{"formula": "tetragonal Zn5SeS4", "sg": "I-4m2", "xc": "DFT-HSE06", "net magnetic moment μ [μB/atom]": 0.0}
{"formula": "tetragonal manganese titanium oxide MnTiO4", "sg": "P-42_1m", "xc": "r2SCAN+U", "net magnetic moment μ [μB/atom]": 0.0}
{"formula": "monoclinic intermetallic FeIr2Zn", "sg": "C2/m", "xc": "DFT-r2SCAN", "net magnetic moment μ [μB/atom]": 1.0}
{"formula": "orthorhombic intermetallic TiCoIrAl", "sg": "Pmmm", "case": "using the TiCoNiAl cell parameters", "xc": "HLE17", "net magnetic moment μ [μB/atom]": 0.2}
{"formula": "Ni4Si", "sg": "I4/m", "xc": "DFT-r2SCAN", "remark": "the magnetic order is undecided", "net magnetic moment μ [μB/atom]": 0.0}
{"formula": "rhombohedral Bi2Ge3Se6", "sg": "R3m", "xc": "rev-vdW-DF2", "net magnetic moment μ [μB/atom]": 0.0}
{"formula": "CuSn3As5", "sg": "C2/c", "xc": "r2SCAN+rVV10", "net magnetic moment μ [μB/atom]": 0.0}
{"formula": "tetragonal intermetallic HfMnPt2", "sg": "P4/mmm", "xc": "DFT-r2SCAN", "net magnetic moment μ [μB/atom]": 1.1}
{"formula": "rhombohedral mercury cadmium neptunium oxide HgCd2NpO6", "sg": "R3", "xc": "DFT-r2SCAN", "net magnetic moment μ [μB/atom]": 0.0}
{"formula": "CuAlSi2P4", "sg": "I-4", "xc": "DFT-r2SCAN", "net magnetic moment μ [μB/atom]": 0.0}
{"formula": "Ag2MnTe3", "sg": "C2/c", "xc": "r2SCAN+rVV10", "net magnetic moment μ [μB/atom]": 0.6}
{"formula": "Li2NbBr6", "sg": "R-3", "xc": "r2SCAN+rVV10", "net magnetic moment μ [μB/atom]": 0.1}